Task: estimate the r²SCAN result for hexagonal Sn₃Au₂PdCa₃ (P6̄2m, no. 189).
Answer: Vzz(Ca) 0.35 ×10²¹ V/m², asymmetry parameter of the electric field gradient at Ca 0.65, absolute value of the nuclear quadrupole coupling constant of calcium 0.343 MHz, position of the highest-frequency peak in the calcium NQR spectrum 0.070 MHz, Vzz(Pd) -1.77 ×10²¹ V/m² and asymmetry parameter of the electric field gradient at Pd 0.00

Task: estimate the r²SCAN result for rhombohedral GaHf₂N (R3̄m, no. 166).
Answer: electronic density of states N(EF) with SO coupling 0.32 per eV per atom